First-principles data

Task: estimate the AM05 result for GeLi2S2Se2Sr (C2, No. 5).
Answer: unit cell volume 364.4 Å³ and number of atoms in the cell 16

Q: What does r2SCAN meta-GGA give for BPdV (Cmcm, No. 63)?
A: The volume of the unit cell is 132.5 Å³ and the number of formula units Z is 4.